Computed values

When zinc-blende ZnPo is calculated with HSE06 with spin–orbit coupling, the undoped Seebeck coefficient at 300 K is -69 μV/K, the undoped Seebeck coefficient at 600 K is -64 μV/K and the undoped Seebeck coefficient at 900 K is -59 μV/K.
When EuNiGa<sub>6</sub> intermetallic (#123) is calculated with MACE-MPA-0 (machine-learned potential), the frequency of the lowest Γ-point optical mode (negative values denote imaginary frequencies) is 55.88 cm⁻¹.
When Pd5Au2Zn (I4/mmm) is calculated with DFT (r2SCAN) (remark: metallic, and in good metals electrons carry most of the heat), the bulk-to-shear modulus ratio is 3.45, the longitudinal sound velocity is 4.23 km/s, the v<sub>t</sub> is 1.93 km/s, the Debye-averaged speed of sound is 2.18 km/s, the Debye temperature is 261 K and the κ<sub>L</sub>,min is 0.73 W/mK.
When Y<sub>8</sub>NiAu<sub>2</sub> intermetallic (#12) is calculated with DFT (r2SCAN), the density of states at the Fermi energy is 0.76 per eV per atom.
When ZrVI<sub>6</sub> (zirconium vanadium iodide) (#162) is calculated with rVV10 (remark: not the ground state), the frequency of the lowest Γ-point optical mode (negative values denote imaginary frequencies) is 42.45 cm⁻¹.
We ran linear response in r2SCAN on hcp Cd (#194) (spin-orbit: if heavy) and found that its λ<sub>e</sub>-ph is 1.00. Experiment gives it an electron–phonon coupling constant of 0.42 (by McMillan's formula, from superconducting Tc).
When Sr<sub>6</sub>Te<sub>3</sub>Se<sub>2</sub>S (#12) is calculated with r2SCAN+rVV10, the E<sub>hull</sub> is 27 meV/atom, the E<sub>coh</sub> is 4.51 eV/atom, the ρ is 4.61 g/cm^3 and the formation energy with SOC is -2.199 eV/atom.
We ran DFT (PBEsol) on GaAl<sub>3</sub>AsSb<sub>3</sub> (#160) (+1.5% uniaxial strain along [1-100]) and found that its frequency of the lowest Γ-point optical mode (negative values denote imaginary frequencies) is 38.92 cm⁻¹.
We ran DFT (r2SCAN) on 121Sb Mössbauer spectroscopy of TlPb<sub>2</sub>SbO<sub>6</sub> (#15) and found that its Sb Mössbauer shift δ (w.r.t. InSb) is 7.59 mm/s, its antimony nuclear quadrupole coupling e²Qq is 2.65 mm/s, its Sb-site V<sub>zz</sub> is -6.05 ×10²¹ V/m² and its EFG asymmetry (Sb) is 0.80.
When C12H14CoN4O6 (P-1) is calculated with r2SCAN+rVV10, the stiffness coefficient c<sub>11</sub> is 41.3 GPa, the stiffness coefficient c<sub>12</sub> is 15.5 GPa, the stiffness coefficient c<sub>13</sub> is 19.6 GPa, the stiffness coefficient c<sub>22</sub> is 21.4 GPa, the stiffness coefficient c<sub>23</sub> is 12.6 GPa and the stiffness coefficient c<sub>33</sub> is 41.4 GPa.
We ran DFT (r2SCAN) on In<sub>2</sub>GaAlAs<sub>4</sub> (indium gallium aluminum arsenide) (#160) and found that its formation energy from the elements is -0.44 eV/atom.
We ran r2SCAN+D4 on Sb (#64) and found that its bulk modulus B<sub>0</sub> is 23 GPa. As measured, Sb (R-3m) has a bulk modulus of 38.3 GPa (298 K).
We ran r2SCAN+rVV10 on Ge–Te glass (43 at.% Ge and 57 at.% Te) (remark: a learned potential made the glass) and found that its c<sub>v</sub> (harmonic, 100 K) is 0.189 J/g·K, its c<sub>v</sub> (harmonic, 150 K) is 0.214 J/g·K, its c<sub>v</sub> (harmonic, 200 K) is 0.224 J/g·K, its c<sub>v</sub> (harmonic, 250 K) is 0.230 J/g·K, its c<sub>v</sub> (harmonic, 300 K) is 0.233 J/g·K and its c<sub>v</sub> (harmonic, 400 K) is 0.236 J/g·K.
When Nb<sub>2</sub>IrAu intermetallic (#123) is calculated with DFT (r2SCAN), the formation energy from the elements is -0.40 eV/atom.
When the (110) surface of Ti2Ni (Fd-3m) is calculated with DFT (r2SCAN), the surface energy is 2.18 J m-2.
We ran DFT (r2SCAN) on Ba<sub>4</sub>Pt<sub>2</sub>Ag<sub>5</sub> intermetallic (#10) and found that its resistivity–mean free path product along the worst axis is 43.3 ×10⁻¹⁶ Ω m².
We ran r2SCAN+rVV10 on SrLaCuTe<sub>3</sub> (strontium lanthanum copper telluride) (#11) and found that its minimum copper–tellurium bond distance d<sub>min</sub> is 2.64 angstrom, its minimum lanthanum–tellurium bond distance d<sub>min</sub> is 3.13 angstrom and its minimum strontium–tellurium bond distance d<sub>min</sub> is 3.35 angstrom.
We ran PET-OMat-S+D3(BJ) (machine-learned potential) on TiGeO<sub>4</sub> (#141) and found that its bulk modulus B<sub>0</sub> is 209 GPa.
When Ca<sub>3</sub>Au<sub>3</sub>Ga intermetallic (#12) is calculated with DFT (r2SCAN), the volume per atom is 23.9 A^3/atom.
We ran MACE-MPA-0 (machine-learned potential) on Sc<sub>8</sub>As<sub>3</sub>PSb<sub>4</sub> (#139) and found that its bulk modulus B<sub>0</sub> is 72 GPa.
We ran hybrid DFT (HSE06) on Na<sub>6</sub>S<sub>2</sub>Se (#139) and found that its computed E<sub>g</sub> is 3.28 eV.
We ran DFT (r2SCAN) on Li<sub>2</sub>PbTa<sub>2</sub>O<sub>7</sub> (lithium lead tantalum oxide) (#139) and found that its density of states effective mass for electrons is 1.9 m₀, its effective density of states in the conduction band at 300 K is 6.4e+19 cm⁻³, its CB1–CB2 separation is 0.01 eV, its valence-band hole effective mass is 1.1 m₀, its m<sub>dh</sub>* is 3.5 m₀ and its hole effective density of states (Nv) at 300 K is 1.6e+20 cm⁻³.
When SrCaRhGa (R3m) is calculated with r2SCAN+rVV10, the interband contribution to ε<sub>2</sub> at 3 eV is 4.8 and the interband contribution to ε<sub>2</sub> at 5 eV is 2.6.
When Y<sub>3</sub>MgGa intermetallic (#63) is calculated with DFT (r2SCAN), the net magnetization is 0.00 μB/atom.
We ran r2SCAN+U+rVV10 on CsTmMnBr<sub>6</sub> (cesium thulium manganese bromide) (#149) (remark: 4f levels left out) and found that its E<sub>hull</sub> is 41 meV/atom, its ρ is 4.05 g/cm^3 and its net magnetic moment excluding 4f moments is 5 μB per formula unit.
When CaNiAl<sub>5</sub> intermetallic (#123) is calculated with DFT (r2SCAN), the shear modulus of elasticity is 66.8 GPa, the modulus of elasticity in tension is 158 GPa, the Poisson's ratio σ is 0.19, the ρ is 3.21 g/cm^3, the B is 84.0 GPa and the A<sub>U</sub> is 0.04.
When WNi<sub>2</sub>Pt intermetallic (#119) is calculated with DFT (r2SCAN), the formation energy from the elements is -0.17 eV/atom.
We ran r2SCAN+rVV10 on Pb<sub>8</sub>O<sub>5</sub>(PO<sub>4</sub>)<sub>2</sub> (#12) and found that its number of electrons in occupied 6s states per Pb atom is 1.7, its occupied Pb 6s band centre relative to the VBM is -5.78 eV, its number of electrons in occupied 6p states per Pb atom is 1.1, its occupied Pb 6p band centre relative to the VBM is -2.96 eV, its number of electrons in occupied 3p states per P atom is 1.1 and its occupied P 3p band centre relative to the VBM is -5.35 eV.
We ran DFT (r2SCAN) on PaSc<sub>2</sub>Os<sub>3</sub> intermetallic (#164) and found that its mean Bader charge on protactinium atoms is 1.40 e, its mean Bader charge on scandium atoms is 1.58 e and its mean Bader charge on osmium atoms is -1.52 e.
When LaRh3 (P63/mmc) is calculated with DFT (r2SCAN), the Bader volume averaged over La sites is 19.7 Å^3 and the Bader volume averaged over Rh sites is 17.5 Å^3.
When AgCdInS3 (Cc) is calculated with hybrid DFT (HSE06), the computed minimum vertical gap between the valence and conduction bands is 1.67 eV and the bandgap calculated with spin–orbit coupling (SOC) is 1.66 eV.
When Ir(111) on ZrO2-ended BaZrO3(001) (cubic perovskite structure) is calculated with r2SCAN+rVV10, the equilibrium interfacial distance d<sub>0</sub> is 2.26 angstrom.